Ba2Mg4AgAuSi2 (Amm2, no. 38) by DFT (r2SCAN) => conventional cell volume (20 atoms) 495.1 Å³
nickel dichromate (P21, no. 4) by r2SCAN+U => unit-cell volume 299.0 Å³, number of atoms in the cell 20
In4GaAlNP5 (Cm, no. 8) by DFT (r2SCAN) => conventional cell volume 531.2 Å³, number of formula units Z 2, volume per atom 22.13 Å³
Zr2Ti2Si3GeTe4 (Fmm2, no. 42) by HISS (remark: doubtful: it relaxed to a cell whose proportions differ from the given one's by over 8%) => cell volume 1044 Å³, number of atoms in the cell 48
NbMoCu3Al3 (Pmm2) by PET-OMAD-S (machine-learned potential) => cell volume V 113.2 Å³, number of formula units Z 1
Mg2CdAg3Cu2 (C222, no. 21) by DFT (r2SCAN) => unit cell volume (Z = 2) 262.7 Å³
BiVAs2Br2 (Pmm2) by optB88-vdW => cell volume 345.6 Å³, number of atoms in the cell 12, volume per atom 28.80 Å³
Tl2CaPbBr6 (Fm-3m) by hybrid DFT (HSE06) => volume of the unit cell (40 atoms) 1567 Å³
AgCdSbS4 (I-4) by DFT (r2SCAN) => volume of the conventional unit cell (14 atoms) 375.1 Å³, volume per atom 26.79 Å³
zirconium titanate (Pmc21, no. 26) by DFT (PBE) => volume of the unit cell 227.5 Å³, number of atoms in the cell 12
titanium (P6/mmm, no. 191) by GFN1-xTB (tight binding) => unit cell volume (3 atoms) 54.79 Å³
Mn5P2Se2 (P63mc) by r2SCAN+rVV10 => cell volume V (Z = 2) 317.2 Å³
NbVC2 (R-3m) by PET-OMat-S (machine-learned potential) => unit cell volume (hexagonal axes, Z = 3) 123.0 Å³
SiGe (P63mc, no. 186) by DFT (r2SCAN) => cell volume V 255.5 Å³, number of formula units Z 6
TaAu (P4/nmm, no. 129) by DFT (r2SCAN) => unit-cell volume 70.09 Å³, number of atoms in the cell 4
calcium copper oxychloride (I4/mmm, no. 139) by DFT (PBEsol) => unit-cell volume 218.7 Å³, number of atoms in the cell 14
TlSnBr5 (C2/c, no. 15) by r2SCAN+rVV10 => volume of the conventional unit cell 929.6 Å³, number of atoms in the cell 28, volume per atom 33.20 Å³
LaCuAl3 (I4mm, no. 107) by DFT (PBE) => volume of the conventional unit cell 198.0 Å³, number of atoms in the cell 10, volume per atom 19.80 Å³
Ba2MgSeO6 (Fm-3m, no. 225) by DFT (r2SCAN) => conventional cell volume 505.9 Å³, number of atoms in the cell 40
AuAs (Imma, no. 74) by DFT (PBEsol) => conventional cell volume 157.7 Å³, number of atoms in the cell 8
cadmium silicon arsenide (P-4m2, no. 115) by PET-OMAD-S (machine-learned potential) => unit cell volume (Z = 1) 95.51 Å³
InB2NSb2 (P3m1) by DFT (PBEsol) => unit-cell volume (Z = 1) 104.3 Å³, volume per atom 17.39 Å³
NpAsS (P4/nmm, no. 129) by DFT (r2SCAN) => unit cell volume (6 atoms) 128.8 Å³
Zn3STe2 (Imm2, no. 44) by Stillinger-Weber (force field) => conventional cell volume 305.0 Å³, number of atoms in the cell 12
YPt2Si2 (I4/mmm) by DFT (r2SCAN) => cell volume 171.2 Å³, number of formula units Z 2
YSeCl (Pmmn, no. 59) by HSE06+D3 => cell volume 175.3 Å³, number of atoms in the cell 6
Cd3Hg3Se2Te4 (P3m1, no. 156) by Stillinger-Weber (force field) => unit-cell volume (12 atoms) 381.3 Å³, volume per atom 31.77 Å³
HfTa2MoC3 (R3m, no. 160) by SevenNet-l3i5 (machine-learned potential) => volume of the unit cell (hexagonal axes) 267.3 Å³, number of formula units Z 3
ZrSnSe4 (Cmmm) by DFT (r2SCAN) => unit cell volume (Z = 2) 325.0 Å³
hafnium oxide (Pca21, no. 29) by vdW-DF3-opt2 => conventional cell volume (Z = 4) 133.5 Å³, volume per atom 11.12 Å³
Ag3Al2Te4I (Cm, no. 8) by r2SCANh => unit cell volume 638.2 Å³, number of formula units Z 2
Cu5InF8 (R-3m, no. 166) by SevenNet-l3i5 (machine-learned potential) => unit cell volume (hexagonal axes, Z = 3) 567.4 Å³